## Mn4C2PSe (P-6m2)
BEEF-vdW results
N(E) within ~0.2 eV of E_F: 0.593 states/eV per atom
degree of spin polarisation around E_F: -28.78 %
highest spin magnetic moment among all atomic sites: 2.293 μB

## Y2Ba3O6 (I4/mmm), (001) face
band alignment in G0W0 (on r2SCAN's bands) results
remark: about 0.4 eV less on a face of like energy
G0W0 ionization potential of the most stable surface: 5.56 eV
surface electron affinity from one-shot GW: 1.18 eV

## CaC2N2Se2 (C2/c)
PET-OMat-S (machine-learned potential) results
frequency of the lowest Γ-point optical mode (negative values denote imaginary frequencies): -61.07 cm⁻¹

## AlBa2Te3O12 (R-3m)
r²SCAN results
density of states at the Fermi energy including spin-orbit interaction: 0.12 per eV per atom

## 1T-HfS2 (P-3m1), Nb replacing Hf, in the growth that favours it most
r2SCAN+rVV10 with HSE06 band edges results
E_form at the VBM (q = +1): -0.19 eV
E_form at the VBM (q = 0): 0.78 eV
E_form at the VBM (q = -1): 2.23 eV

## SrBa5O6 (C2/m), Ni replacing Sr
r2SCAN with HSE06 band edges results
(2+/+) CTL above the VBM: 0.35 eV
(2+/+) CTL below the CBM: 3.13 eV
(+/0) CTL above the VBM: 0.92 eV
(+/0) CTL below the CBM: 2.56 eV
(0/-) CTL above the VBM: 2.41 eV
(0/-) CTL below the CBM: 1.07 eV

## ZrNb3S5Te3 (P3m1)
rVV10 results
frequency of the lowest Γ-point optical mode (negative values denote imaginary frequencies): 18.10 cm⁻¹

## GaBiO3 (Cm), at 9 GPa
r²SCAN results
frequency of the lowest Γ-point optical mode (negative values denote imaginary frequencies): 56.96 cm⁻¹
average high-frequency dielectric constant: 5.404
zero-frequency electronic refractive index (directional average): 2.325

## AgMoS2O8 (C2/m)
r2SCAN+U results
bulk-to-shear modulus ratio: 2.06
longitudinal speed of sound: 4.20 km s⁻¹
S-wave velocity V_S: 2.28 km s⁻¹
average sound speed v_avg: 2.54 km s⁻¹
Debye temperature θ_D: 318 K
minimum lattice thermal conductivity κ_min: 0.86 W m⁻¹ K⁻¹

## AcMg4In2 (R-3m)
r²SCAN results
imaginary part of the interband dielectric function at 3 eV: 14
imaginary part of the interband dielectric function at 5 eV: 2.7

## Ti2NbC2 (C2/c), (11-1) surface
r²SCAN results
E_surf: 2.48 J/m2

## film of cubic GaN(110) on tetragonal BaTiO3(110)
r2SCAN+rVV10 results
work of interfacial separation: 1.31 J/m2
d_min (film–substrate): 1.91 Å
interfacial dipole energy: 1.42 eV

## LaHBrF (R-3m)
r2SCAN+rVV10 results
electric field gradient V_zz at F: 0.62 ×10²¹ V/m²
EFG asymmetry (F): 0.00

## BiF5 (I4/m), Zr on Bi's site
DD-RSH-CAM results
(+/0) CTL above the VBM: 3.06 eV
(+/0) CTL below the CBM: 3.92 eV
(0/-) CTL above the VBM: 4.67 eV
(0/-) CTL below the CBM: 2.32 eV

## wurtzite ZnO, Ru hopping between interstitial positions, q = +2
r²SCAN results
remark: At the highest saddle the closed shell isn't the lowest electronic state; If the spin changes on the way, to 4 unpaired electrons, the barrier in r2SCAN in the smaller cell could be as low as 1.13 eV; If the spin changes on the way, to 2 unpaired electrons, the barrier in r2SCAN could be as low as 1.01 eV; If the spin changes on the way, to 2 unpaired electrons, the barrier in HSE06 could be as low as 1.35 eV
migration barrier within the (0 0 1) plane: 1.74 eV
upper-bound estimate of the three-dimensional migration energy barrier: 1.87 eV

## AlAu4Ti (Cmmm)
r²SCAN results
electric field gradient V_zz at Ti: -3.20 ×10²¹ V/m²
EFG asymmetry (Ti): 0.02
modulus of the titanium nuclear quadrupole coupling e²Qq/h: 19.1 MHz
highest NQR transition frequency for Ti: 4.10 MHz
electric field gradient V_zz at Al: 0.28 ×10²¹ V/m²
EFG asymmetry (Al): 0.70